intermetallic Pd<sub>2</sub>AuAl<sub>3</sub> in P4/mmm / vdW-DF-C09 / cell volume (Z = 1): 89.13 Å³ / volume per atom: 14.86 Å³
AgAl2Cl7 in P2/c / r2SCAN+rVV10 / cell volume (Z = 2): 505.6 Å³
La<sub>3</sub>CoSb (lanthanum cobalt antimonide) in Pm-3m / r2SCAN+rVV10 / cell volume (5 atoms): 143.9 Å³
Ru3Ir2Co in C2/m / DFT (PBEsol) / cell volume: 157.0 Å³ / number of formula units Z: 2 / volume per atom: 13.09 Å³
Sr<sub>3</sub>Mn<sub>5</sub>As<sub>4</sub>Se<sub>2</sub> in Cm / r2SCAN+rVV10 / cell volume (Z = 2): 686.3 Å³ / volume per atom: 24.51 Å³
CsAuO (cesium gold oxide) in I4/mmm / DFT (r2SCAN) / cell volume: 648.2 Å³ / number of formula units Z: 8
Sb3Al3N2As4 in P3m1 / revPBE+D3(BJ) / cell volume (12 atoms): 256.9 Å³ / volume per atom: 21.41 Å³
zinc telluride in F-43m / revPBE+D3(BJ) / cell volume (8 atoms): 222.1 Å³ / volume per atom: 27.77 Å³
intermetallic La<sub>3</sub>Mg in Pm-3m / DFT-LDA / cell volume: 127.6 Å³ / number of atoms in the cell: 4
Cd6SeSTe4 in C2 / optPBE-vdW / cell volume: 722.4 Å³ / number of atoms in the cell: 24
intermetallic V<sub>2</sub>CuNi in C2/m / SevenNet-l3i5 (machine-learned potential) (remark: doubtful: it relaxed to a cell whose proportions differ from the given one's by over 8%) / cell volume (16 atoms): 192.7 Å³
La<sub>2</sub>Ru<sub>2</sub>SiGe in Imma / r2SCAN+SOC / cell volume: 525.9 Å³ / number of formula units Z: 4 / volume per atom: 21.91 Å³
SrMg<sub>5</sub>O<sub>6</sub> (strontium magnesium oxide) in C2/m / DFT (r2SCAN) / cell volume: 256.3 Å³ / number of formula units Z: 2
K2Li2SSe in P4mm / DFT (PBEsol) / cell volume (6 atoms): 134.1 Å³
germanium disulfide in P4<sub>2</sub>/nmc / r2SCAN+D3(BJ)-ATM / cell volume (Z = 2): 134.1 Å³ / volume per atom: 22.36 Å³
NbWCr<sub>2</sub>N<sub>2</sub> (niobium tungsten chromium nitride) in P4/nmm / DFT (PBE) / cell volume: 131.9 Å³ / number of atoms in the cell: 12